First-principles data

the YSi/CdS(0001) metal-semiconductor junction was studied in r²SCAN with HSE06 band edges (remark: this method failed a lab check: a barrier's change between two contacts on one III–V crystal; this method failed a lab check: a barrier's change between two nitrides or other such compounds on Si or Ge), where its electron barrier equals -0.173 eV and its hole barrier equals 2.34 eV.
VS₂/phosphorene monolayer was studied in r²SCAN+rVV10 with HSE06 band edges (remark: this method failed a lab check: a barrier's change between two contacts, against spectra), where its electron barrier equals 1.29 eV and its hole barrier equals 0.227 eV.
Ba₂Nb₅O₉(001) [P4/mmm]/BaTiO₃(112̄0) [R3m] was studied in r²SCAN+rVV10 with HSE06 band edges (remark: this method failed a lab check: a barrier's change between two metals on one substrate), where its electron barrier equals 0.24 eV and its hole barrier equals 3.42 eV.
Sc on Ga2AsSb(001) was studied in r²SCAN with HSE06 band edges (remark: this method failed a lab check: a barrier's change between two contacts on one III–V crystal; this method failed a lab check: a barrier's change between two nitrides or other such compounds on Si or Ge), where its electron barrier equals -0.17 eV and its hole barrier equals 0.58 eV.
Within r²SCAN with hybrid band edges, an amorphous Hf₀.₈Mg₀.₂O₁.₁N₀.₄₇ gate dielectric on Si (remark: a learned potential made the glass; this method failed its lab check) is found to have an electron barrier of 1.216 eV and a hole barrier of 2.153 eV.
Dy(101̄1) [P6₃/mmc]/InSb(110) [F4̄3m] was studied in r²SCAN+rVV10 with HSE06 band edges (remark: this method failed a lab check: a barrier's change between two metals on one substrate; 4f levels left out), where its electron barrier equals -0.29 eV and its hole barrier equals 0.38 eV.
Within r²SCAN+rVV10 with HSE06 band edges, Pnma TiSi(110) on Fddd Sc2S3(001) (remark: this method failed a lab check: a barrier's change between two metals on one substrate) is found to have an electron barrier of 0.39 eV and a hole barrier of 1.54 eV.
WB₂(101̄2) [P6₃/mmc]/NaMgAs(001) [P4/nmm] was studied in r²SCAN+rVV10 with HSE06 band edges (remark: this method failed a lab check: a barrier's change between two metals on one substrate), where its electron barrier equals 1.21 eV and its hole barrier equals 0.550 eV.
Within r²SCAN with hybrid band edges, amorphous Si0.7La0.3O1.85 on monolayer WS2 (remark: a learned potential made the glass; this method failed its lab check) is found to have an electron barrier of 2.603 eV and a hole barrier of 3.208 eV.
CuMnAs(100) [P4/nmm]/CuSbS₂(001) [Pnma] was studied in r²SCAN+rVV10 with HSE06 band edges (remark: this method failed a lab check: a barrier's change between two metals on one substrate), where its electron barrier equals 0.825 eV and its hole barrier equals 0.814 eV.
TiAl(101) on CaF2(110) (fluorite structure) was studied in r²SCAN+rVV10 with HSE06 band edges, where its electron barrier equals 2.76 eV.
the interface between CoSi₂(001) and Si₀.₅Ge₀.₅(001) was studied in DFT-HSE06 (remark: an idealized interface; the same calculation in r2SCAN failed its lab check), where its electron barrier equals 0.59 eV and its hole barrier equals 0.34 eV.
MoP(101̄1) [P6̄m2]/Mg₃NF₃(100) [Pm3̄m] was studied in r²SCAN+rVV10 with HSE06 band edges (remark: this method failed a lab check: a barrier's change between two metals on one substrate), where its electron barrier equals 2.34 eV and its hole barrier equals 3.14 eV.
the Ni₂Ge/Si(110) metal-semiconductor junction was studied in r²SCAN with HSE06 band edges, where its electron barrier equals 0.47 eV and its hole barrier equals 0.65 eV.
Within r²SCAN+rVV10 with HSE06 band edges, Pt(100) [Fm3̄m]/MgSe(100) [Fm3̄m] (remark: this method failed a lab check: a barrier's change between two metals on one substrate) is found to have an electron barrier of 0.573 eV and a hole barrier of 1.96 eV.
Within r²SCAN with hybrid band edges, amorphous Ta2Zr2O9 on GaN (remark: a learned potential made the glass; this method failed a lab check: barrier for electrons) is found to have an electron barrier of 1.381 eV.
RuAl(110)/KBr(110) was studied in r²SCAN+rVV10 with HSE06 band edges, where its electron barrier equals 2.01 eV.
Within r²SCAN with HSE06 band edges, the Ti/diamond(111) metal-semiconductor junction (remark: this method failed its lab check) is found to have an electron barrier of 4.11 eV and a hole barrier of 1.18 eV.
Within r²SCAN with HSE06 band edges, Ta2Si on CdTe(001) (remark: this method failed its lab check) is found to have an electron barrier of 0.38 eV and a hole barrier of 0.86 eV.
Ni2In on ZnO(000-1) was studied in r²SCAN with HSE06 band edges (remark: this method failed its lab check), where its electron barrier equals -0.01 eV and its hole barrier equals 2.51 eV.
Ca(111) [Fm3̄m]/CaMg₂Bi₂(0001) [P3̄m1] was studied in r²SCAN+rVV10 with HSE06 band edges (remark: this method failed a lab check: a barrier's change between two metals on one substrate), where its electron barrier equals 0.488 eV.
Au(001)/PbWO₄(101) was studied in r²SCAN+rVV10 with HSE06 band edges, where its electron barrier equals 2.58 eV.
W(100) [Pm3̄n]/MgTi₂O₅(110) [Cmcm] was studied in r²SCAN+rVV10 with HSE06 band edges (remark: this method failed a lab check: a barrier's change between two metals on one substrate), where its electron barrier equals 0.514 eV and its hole barrier equals 3.94 eV.
Within r²SCAN+rVV10 with HSE06 band edges, RhTe(101̄0) [P6₃/mmc]/ScPdSb(110) [F4̄3m] (remark: this method failed a lab check: a barrier's change between two metals on one substrate) is found to have an electron barrier of 0.53 eV and a hole barrier of -0.13 eV.
Within r²SCAN+rVV10 with HSE06 band edges, Ti₃InN(110) [Pm3̄m]/CdS(110) [F4̄3m] (remark: this method failed a lab check: a barrier's change between two metals on one substrate) is found to have an electron barrier of 0.04 eV and a hole barrier of 2.07 eV.
Within DFT-r2SCAN, La_Ti at the TiSi(010)/Si(110) interface (areal density 1.59 × 10¹⁴ cm⁻²) (remark: a lone dopant may differ; an idealized interface; this method failed its lab check) is found to have an electron barrier of 0.14 eV and a hole barrier of 0.64 eV.
Within r²SCAN with HSE06 band edges, the Ru₂Si/InGaP₂(110) metal-semiconductor junction (remark: this method failed a lab check: a barrier's change between two contacts on one III–V crystal; this method failed a lab check: a barrier's change between two nitrides or other such compounds on Si or Ge) is found to have an electron barrier of 0.552 eV and a hole barrier of 1.18 eV.
Within r²SCAN with hybrid band edges, amorphous Sc0.7Ca0.3O1.16N0.13 on GaN (remark: a learned potential made the glass; this method failed a lab check: barrier for electrons) is found to have an electron barrier of 1.467 eV.
Within r²SCAN+rVV10 with HSE06 band edges, Ir(111) on AlF3(01−12) (rhombohedral trifluoride structure) is found to have an electron barrier of 2.46 eV.
Within r²SCAN+rVV10 with HSE06 band edges, Bi(0001) on BiOCl(001) (matlockite structure) is found to have an electron barrier of -0.01 eV.
Within r²SCAN+rVV10 with HSE06 band edges, CoSi₂(111)/SnS₂ monolayer (remark: this method failed a lab check: a barrier's change between two contacts, against spectra) is found to have an electron barrier of 0.014 eV and a hole barrier of 2.45 eV.
Within r²SCAN+rVV10 with HSE06 band edges, LaPd₃(100) [Pm3̄m]/YNiSb(100) [F4̄3m] (remark: this method failed a lab check: a barrier's change between two metals on one substrate) is found to have an electron barrier of 0.24 eV and a hole barrier of 0.16 eV.